Calculations on a Br monovacancy (V_Br) in trigonal cesium bismuth bromide (Cs₃Bi₂Br₉) (P-3m1, no. 164) (6i Wyckoff site with reduced coordinates (0.16, 0.84, 0.66)) with r2SCAN+rVV10 with HSE06 band edges yield a zero phonon line (hole capture at charge 0) of 1.87 eV, a relaxation energy (hole capture at charge 0) of 0.88 eV, a mean phonon energy (hole capture at charge 0) of 13 meV, a lower bound on the Huang Rhys factor (hole capture at charge 0) of 67.5, a classical barrier to nonradiative capture (hole capture at charge 0) of 0.28 eV and an emission peak if radiative (hole capture at charge 0) of 0.99 eV.
With DFT-r2SCAN, we obtain for the 155Gd Mössbauer spectrum of orthorhombic GaGd₂Ge (Amm2, no. 38) a mean isomer shift against a source in SmPd3 of 0.46 mm/s.
With r2SCAN+rVV10, we obtain for monoclinic Br₆GeSr₂ (P2₁/c, no. 14) a nearest neighbours (Ge–Br) of 2.76 Å and a nearest neighbours (Sr–Br) of 3.05 Å.
Calculations on rhombohedral barium bismuthate (R-3, no. 148) with vdW-DF2 yield a formation energy of -2.12 eV per atom.
Calculations on cubic AlCuRhZr (F-43m, no. 216) with DFT-r2SCAN yield a reflectance (450 nm) of 51 %, a reflectance (550 nm) of 45 %, a reflectance (633 nm) of 36 % and a reflectance (650 nm) of 35 %.
With DFT-r2SCAN, we obtain for orthorhombic samarium aluminate (SmAlO₃) (Pnma, no. 62) a field gradient Vzz (Al) of -0.153 ×10²¹ V/m², a field gradient's asymmetry (Al) of 0.30, a quadrupole coupling size (Al) of 0.541 MHz and a highest NQR line (Al) of 0.159 MHz.
With DD-RSH-CAM, we obtain for a Br dopant on an O site (Br_O) in anatase (titanium dioxide) (remark: further charges may be stable) a zero phonon line (hole capture at charge 0) of 4.10 eV, a relaxation energy (hole capture at charge 0) of 0.94 eV, a mean phonon energy (hole capture at charge 0) of 92 meV, a lower bound on the Huang Rhys factor (hole capture at charge 0) of 10.2 and an emission peak if radiative (hole capture at charge 0) of 3.16 eV.
With r2SCAN and r2SCAN+rVV10, we obtain for α-tin monosulfide a highest polar longitudinal frequency of 287 cm-1.
With DFT-HSE06, we obtain for orthorhombic B₄S₇Sn(100) (Pmn2₁, no. 31) (outermost layer a half layer of SnS, subsurface BS₂, from the bulk band edges) a surface electron affinity of 2.78 eV.
With r2SCAN+rVV10, we obtain for amorphous Zr50Ti39Nb11 oxide (remark: a learned potential made the glass) a Cahill-Pohl minimum thermal conductivity at 300 K of 1.1 W/(m K), a Cahill-Pohl minimum thermal conductivity at high temperature of 1.3 W/(m K), a longitudinal speed of sound of 5.93 km/s and a transverse speed of sound of 3.10 km/s.
Calculations on tetragonal O₄Rb₄Ru (I4/m, no. 87) with DFT-r2SCAN yield a largest spin moment within a sphere of 1.00 μB.
Calculations on a Sn dopant on an In site (Sn_In) in tetragonal AgInTe₄Zn₂ (I-42m, no. 121) with r2SCAN+rVV10 with HSE06 band edges yield an emission width at 300 K (hole capture at charge 0) of 0.26 eV.
With DFT-r2SCAN, we obtain for Ag2BiZnF8 (P2/m) an electrons per atom (filled shells, Ag 4d) of 9.6, a band centre from the valence band top (filled shells, Ag 4d) of -1.72 eV, an electrons per atom (filled shells, Bi 6s) of 1.9, a band centre from the valence band top (filled shells, Bi 6s) of -8.31 eV, an electrons per atom (filled shells, Bi 6p) of 1.0 and a band centre from the valence band top (filled shells, Bi 6p) of -5.01 eV.
With DFT-r2SCAN, we obtain for trigonal BaO₆OsPt (P312, no. 149) a magnetisation of 0.17 T and a spin polarisation at Fermi level of 100 %.
With r2SCAN+rVV10, we obtain for a randomly mixed alloy of Cu₀.₇₅Ag₀.₂₅InTe₂ (I-42d, no. 122) a mixing energy of 3.3 meV/atom, an interaction parameter of 0.070 eV per shared site, a density of 6.02 g/cm³ and a volume above Vegard's law of 0.0 %.
Calculations on AgSn2Se4 (I-4) with r2SCAN+rVV10 yield a daylight through a 10 nm film of 49 %, a width of hyperbolic range of 0.52 eV and a mean interband ε2 from 800 to 2500 nm of 1.5.
Calculations on triclinic B₂BaO₆Zn₂ (P-1, no. 2) with DFT-r2SCAN yield an elastic constant (C11) of 141 GPa, an elastic constant (C12) of 77.5 GPa, an elastic constant (C13) of 71.8 GPa, an elastic constant (C22) of 184 GPa, an elastic constant (C23) of 66.3 GPa and an elastic constant (C33) of 79.4 GPa.
Calculations on orthorhombic AtCl₂Li₃ (Imm2, no. 44) (ε_biax = +1.2% in the (001) plane) with DFT-r2SCAN yield a lowest optical phonon at the zone centre (negative if imaginary) of 62.34 cm⁻¹, a mean electronic relative permittivity of 2.907 and a long-wavelength refractive index (mean over directions) of 1.705.
With PBEsol+D3(BJ), we obtain for Cd3InGa2Sb3S3 (Cm) (remark: doubtful: it includes the strain energy of another functional's geometry) an energy of mixing from CdGaSbS and CdInSbS in the R3m structure of -1.327 meV/atom.
Calculations on monoclinic B₆F₂O₁₁Sr₃ (P2₁, no. 4) with DFT-r2SCAN yield an energy above hull of 0.0 meV/atom, a cohesive energy of 6.49 eV/atom and a density of 3.71 g/cm³.
With DFT-HSE06, we obtain for Na3P (P63cm) a calculated least direct gap of 1.07 eV and a calculated band gap with spin-orbit coupling of 1.05 eV.
With DFT-r2SCAN, we obtain for V3CrMn2 (P4/mmm) a net magnetic moment of 0.14 μB per atom.
Calculations on a S monovacancy (V_S) in orthorhombic Cd₄S₃Se (Pmn2₁, no. 31) (Wyckoff position 4b at (0.25, 0.33, 0.11)) with r2SCAN+rVV10 with HSE06 band edges (remark: further charges may be stable) yield a transition level above valence band (+2/0) of 0.99 eV and a transition level below conduction band (+2/0) of 1.06 eV.
With DFT-HSE06, we obtain for rhombohedral RbTe₂Y (R-3m, no. 166) a formation energy of -1.62 eV per atom.